DFT results

1. Ge4 S2 Se1 Te1 in Pm: rev-vdW-DF2 m$_h$* (harmonic average over directions) 0.687 m0
2. Mg1 Pb1 Se1 Te1 in R3m: LDA (remark: doubtful: the gap is so narrow that the bands may be inverted) m$_h$* (harmonic average over directions) 0.265 m0
3. cubic perovskite CsHgF3 in Pm-3m, at 2.5 GPa: r²SCAN (remark: doubtful) m$_h$* (harmonic average over directions) 0.841 m0
4. Be1 S2 Zn1 in P3m1: LDA m$_h$* (harmonic average over directions) 0.536 m0
5. Pd1 Pt1 S2 Se2, sheet: AM05 (remark: doubtful) m$_h$* (harmonic average over directions) 2.216 m0
6. berndtite (SnS$_2$) in P-3m1, (0001)-plane biaxial strain: +1%: LDA m$_h$* (harmonic average over directions) 0.505 m0
7. Al2 C2 Ca1 in P-3m1: TPSS m$_h$* (harmonic average over directions) 0.479 m0
8. Ag1 Bi1 F4 in R-3m: PBE+D3 (remark: doubtful) m$_h$* (harmonic average over directions) 4.000 m0
9. antifluorite Li$_2$S: PBE m$_h$* (harmonic average over directions) 0.722 m0
10. zincblende SiGe, under 0.5 GPa pressure: PBEsol m$_h$* (harmonic average over directions) 0.147 m0
11. Mg3 O4 Zn1 in Pm-3m, -3% (001) biaxial strain, out-of-plane dimension fixed: LDA (VWN) (remark: doubtful) m$_h$* (harmonic average over directions) 0.852 m0
12. In1 N3 Sc1 Y1 in P3m1: PW91 (remark: doubtful) m$_h$* (harmonic average over directions) 0.556 m0